Q: What does r²SCAN+rVV10 give for Hf2ZrPd4Ge2Si2 (Immm, orthorhombic)?
A: The cell volume V is 356.2 Å³ and the number of atoms in the cell is 22.

Q: What does DFT-PBE give for rutile vanadium dioxide (P42/mnm, tetragonal)?
A: The unit cell volume is 60.36 Å³ and the number of formula units Z is 2.

Task: estimate the DFT-PBEsol result for Hg4SSe3 (R-3m, rhombohedral).
Answer: cell volume (hexagonal axes) 531.2 Å³ and number of atoms in the cell 24

Task: estimate the r²SCAN+rVV10 result for K2HgPaI6 (R3, rhombohedral).
Answer: unit cell volume (hexagonal axes) 1451 Å³, number of formula units Z 3 and volume per atom 48.36 Å³